Simulation summary

monoclinic S1 Sc1 Se1 (space group #12), conduction electrons | HSE06 + SOC | S (900 K, doping 1e+18 cm⁻³): -422 μV K⁻¹ | S (900 K, doping 1e+19 cm⁻³): -424 μV K⁻¹ | S (900 K, doping 1e+20 cm⁻³): -236 μV K⁻¹ | S (900 K, doping 1e+21 cm⁻³): -83 μV K⁻¹
Li6AsS5I (space group Cc), electrons | HSE06 + SOC | S (900 K, doping 1e+18 cm⁻³): -500 μV K⁻¹ | S (900 K, doping 1e+19 cm⁻³): -304 μV K⁻¹ | S (900 K, doping 1e+20 cm⁻³): -131 μV K⁻¹